First-principles data

When ScHf2Fe (Cmcm) is calculated with DFT-r2SCAN, the elastic constant (C11) is 138 GPa, the elastic constant (C12) is 57.4 GPa, the elastic constant (C13) is 81.2 GPa, the elastic constant (C22) is 148 GPa, the elastic constant (C23) is 78.5 GPa and the elastic constant (C33) is 128 GPa.
When monoclinic Sn<sub>5</sub>CaCl<sub>12</sub> (C2/m, #12) is calculated with r²SCAN+rVV10, the electrons per atom (filled shells, Sn 5s) is 2.0, the band centre from the valence band top (filled shells, Sn 5s) is -4.59 eV, the electrons per atom (filled shells, Sn 5p) is 1.3, the electrons per atom (filled shells, Cl 3p) is 5.5 and the band centre from the valence band top (filled shells, Cl 3p) is -2.70 eV.
We ran DFT-PBEsol on hexagonal PdYbAs (P-62m, #189) (under an applied pressure of 6 GPa) (remark: doubtful: the pseudopotential, basis or grid may have caused an error) and found that its volume is 17 Å³ per atom.
When tetragonal Mg<sub>4</sub>RbAsP<sub>2</sub> (P4/mmm, #123) is calculated with r²SCAN+rVV10, the distance to the next valence band is 0.16 eV.
We ran r²SCAN on a learned potential's paths on Cu migration by the interstitial mechanism in Cu3AsSe4 (I-42m) (path: the easiest) and found that its migration barrier is 0.15 eV.
When monoclinic RbCaN<sub>3</sub>H<sub>6</sub> (C2/c, #15) is calculated with DFT-r2SCAN, the quadrupole coupling size (Ca) is 2.92 MHz and the highest NQR line (Ca) is 0.616 MHz.
We ran DFT-PBEsol on monoclinic Ca<sub>4</sub>PCl<sub>5</sub> (C2/m, #12) (uniaxial strain ε = +1% along [100]) and found that its lowest optical phonon at the zone centre (negative if imaginary) is 56.38 cm⁻¹, its mean electronic relative permittivity is 3.635 and its long-wavelength refractive index (mean over directions) is 1.907.
When monoclinic AgYSrSe<sub>3</sub> (C2/m, #12) is calculated with r²SCAN+rVV10, the electrons per atom (filled shells, Ag 4d) is 9.8, the band centre from the valence band top (filled shells, Ag 4d) is -3.72 eV, the electrons per atom (filled shells, Y 4d) is 1.8, the electrons per atom (filled shells, Se 4p) is 5.0 and the band centre from the valence band top (filled shells, Se 4p) is -2.59 eV.
We ran r²SCAN+U on triclinic Na<sub>2</sub>CoC<sub>2</sub>O<sub>6</sub> (P-1, #2) and found that its energy above hull is 3 meV/atom and its density is 3.26 g/cm³.
When trigonal Ru<sub>5</sub>MnCa<sub>24</sub>O<sub>36</sub> (P-3, #147) is calculated with DFT-r2SCAN, the shear modulus is 62 GPa and the Young's modulus is 158 GPa.
When monoclinic MnAs<sub>2</sub>S<sub>4</sub> (C2/m, #12) is calculated with r²SCAN+rVV10, the bulk modulus is 29 GPa.
We ran DFT-r2SCAN on Cu5Te6 (C2/m) and found that its volume is 22 Å³ per atom.
When a silicon substitutional on zirconium neighboring a chlorine substitutional on oxygen (SiZr–ClO) in monoclinic ZrO<sub>2</sub> is calculated with DFT-HSE06 (remark: the host may rearrange around Cl_O–Si_Zr(+3)), the metastable transition level below conduction band (+4/+3) is 5.02 eV, the metastable transition level above valence band (+3/+2) is 0.58 eV and the metastable transition level below conduction band (+3/+2) is 4.63 eV.
When triclinic Cu<sub>3</sub>As<sub>2</sub>O<sub>8</sub> (P-1, #2) (absolute temperature 300 K) is calculated with DFT-r2SCAN, the median speed (heat carriers along the worst direction) is 1.2 km/s and the median lifetime (heat carriers along the worst direction) is 9.4 ps.
We ran DFT-r2SCAN on rhombohedral Sr<sub>3</sub>InB<sub>3</sub>O<sub>9</sub> (R-3, #148) and found that its strongest infrared line is 1200 cm-1, its strongest infrared line's intensity is 3574 km/mol, its total infrared intensity is 11367 km/mol and its highest polar longitudinal frequency is 1356 cm-1.
We ran DFT-r2SCAN on KCo3O6 (Pmm2) and found that its volume is 13 Å³ per atom.
When BiAsN (Cm) is calculated with r²SCAN+rVV10 and r²SCAN, the strongest infrared line is 175 cm-1, the strongest infrared line's intensity is 20.6 km/mol, the total infrared intensity is 53.6 km/mol and the highest polar longitudinal frequency is 2385 cm-1.
When the (100) surface of MgFe2O4 (Cmcm) (ending in MgFe2O4 over MgFe2O4, from the bulk band edges) is calculated with r²SCAN+U, the surface electron affinity is 4.3 eV.
When a neutral zinc-site vacancy (VZn) in monoclinic BiZnSrSb (C2/m, #12) (32-atom host supercell, chemical potentials taken from the elemental phases) is calculated with SOGGA (remark: doubtful: it includes the strain energy of another functional's geometry), the formation energy is 0.4 eV.
We ran DFT-r2SCAN on hexagonal InPdLa (P-62m, #189) and found that its bulk modulus is 80 GPa.
We ran DFT-r2SCAN on monoclinic IrCs<sub>4</sub>O<sub>4</sub> (C2/m, #12) (absolute temperature 300 K) and found that its median free path (heat carriers) is 8.3 nm, its median speed (heat carriers) is 1.4 km/s and its median lifetime (heat carriers) is 5.6 ps.
When tetragonal ZnLiSbO<sub>4</sub> (I-4, #82) is calculated with PET-OMAD-S+D3(BJ) (machine-learned potential), the lowest optical phonon at the zone centre (negative if imaginary) is 148.6 cm⁻¹, the mean lattice thermal conductivity at 300 K is 3.788 W/(m K), the lattice thermal conductivity across the c axis at 300 K is 2.930 W/(m K), the lattice thermal conductivity along the c axis at 300 K is 5.505 W/(m K) and the mean lattice thermal conductivity at 300 K with a single isotope of each element is 3.815 W/(m K).
We ran DFT-HSE06 on the oxygen self-interstitial (O<sub>i</sub>) in orthorhombic Ca<sub>2</sub>GeO<sub>4</sub> (Pnma, #62) and found that its transition level above valence band (+2/+1) is 0.20 eV, its transition level below conduction band (+2/+1) is 5.30 eV, its transition level above valence band (+1/0) is 1.24 eV, its transition level below conduction band (+1/0) is 4.25 eV, its transition level above valence band (0/-1) is 3.19 eV and its transition level below conduction band (0/-1) is 2.30 eV.
We ran DFT-r2SCAN on the Se 3d XPS peak of tetragonal BaSeS<sub>2</sub> (P-42<sub>1</sub>m, #113) (reference: 2H-NbSe2, in space group 194) and found that its binding energy from the valence band top is 54.98 eV, its binding energy shift is 1.88 eV, its initial state part of the shift is 1.11 eV and its screening part of the shift is 0.77 eV.
When rhombohedral Cs<sub>2</sub>PbS<sub>2</sub>O<sub>8</sub> (R-3m, #166) is calculated with DFT-r2SCAN, the mean Bader basin volume (Cs) is 31.4 Å³, the mean Bader basin volume (Pb) is 21.9 Å³, the mean Bader basin volume (S) is 3.5 Å³ and the mean Bader basin volume (O) is 15.8 Å³.
We ran DFT-PBEsol on trigonal Mo<sub>2</sub>CrNbC<sub>2</sub>N<sub>2</sub> (P-3m1, #164) and found that its density of states within about 0.4 eV of the Fermi level is 0.401 states/eV per atom.
When monoclinic AuSe<sub>2</sub>H (C2/m, #12) is calculated with r²SCAN+rVV10, the states at Fermi level with spin-orbit coupling is 0.03 per eV per atom.
We ran r²SCAN + spin-orbit coupling on tetragonal ordered Mg<sub>0.2</sub>Cd<sub>0.8</sub>Se (I-4, #82) and found that its undoped Seebeck coefficient (a, 900 K) is -574 μV/K and its undoped Seebeck coefficient (c, 900 K) is -569 μV/K.
When a dilute As solute in ZrSi2 (Cmcm) is calculated with DFT-r2SCAN (remark: it replaces Si; with a chemical potential of -0.01 eV for the replaced atom), the heat of solution from its element is 0.04 eV.
We ran r²SCAN+rVV10 on tetragonal MnCsAs (P4/nmm, #129) (absolute temperature 300 K) and found that its median free path (heat carriers) is 21 nm, its median speed (heat carriers) is 1.5 km/s and its median lifetime (heat carriers) is 13 ps.
When langasite-type Zn<sub>3</sub>La<sub>3</sub>Ge<sub>2</sub>SbO<sub>14</sub> is calculated with DD-RSH-CAM with spin-orbit coupling, the calculated excess of the least direct gap over the band gap by DD-RSH-CAM is 0.05 eV.
When trigonal Cr<sub>2</sub>ScRbO<sub>8</sub> (P-3m1, #164) is calculated with DFT-HSE06, the calculated band gap is 3.7 eV.